HSE06 run on CdTe0.257Se0.743 (space group F-43m), random alloy finished: calculated band gap with spin-orbit coupling = 1.26 eV, calculated gap bowing = 0.55 eV, bowing with spin-orbit coupling = 0.63 eV
r2SCAN run on Sr₂Rh₃IrSb₄ (space group P-4m2) finished: calculated band gap with spin-orbit coupling = 0.00 eV
r2SCAN+rVV10 run on Y₂Ti₂O₅Te₂ (space group I4/mmm) finished: calculated band gap with spin-orbit coupling = 0.00 eV
HSE06 run on Co2TeSe3 (space group C2/m) finished: calculated band gap with spin-orbit coupling = 0.00 eV
r2SCAN+rVV10 run on ordered WTe₀.₅Se₁.₅ (space group Pm) finished: calculated band gap with spin-orbit coupling = 0.00 eV
r2SCAN run on TiPd3Au2 (space group Cmmm) finished: calculated band gap with spin-orbit coupling = 0.00 eV
HSE06 run on V₁₄Mo₁₄O₇₆Te (space group R3) finished: calculated band gap with spin-orbit coupling = 1.06 eV
r2SCAN+rVV10 run on RbPuI₆ (space group C2/m) finished: calculated band gap with spin-orbit coupling = 0.00 eV
r2SCAN run on Ta₂NbPd (space group P4/mmm) finished: calculated band gap with spin-orbit coupling = 0.00 eV
r2SCAN run on Pt₂HfIn (space group P6₃/mmc) finished: calculated band gap with spin-orbit coupling = 0.00 eV
r2SCAN run on CuAsTe (space group Pnma) finished: calculated band gap with spin-orbit coupling = 0.00 eV
r2SCAN run on Sc₃AuSi₃ (space group Pnma) finished: calculated band gap with spin-orbit coupling = 0.00 eV
r2SCAN+rVV10 run on BiIn₄Te₃ (space group I4/mmm) finished: calculated band gap with spin-orbit coupling = 0.00 eV
r2SCAN run on Y2Ta4Ga3N3 (space group C2/c) finished: calculated band gap with spin-orbit coupling = 0.00 eV
HSE06 run on Hg0.743Zn0.257Te (space group F-43m), random alloy finished: calculated band gap with spin-orbit coupling = 0.21 eV, calculated gap bowing = 0.29 eV
r2SCAN run on NbPd₆Au₅ (space group Cmmm) finished: calculated band gap with spin-orbit coupling = 0.00 eV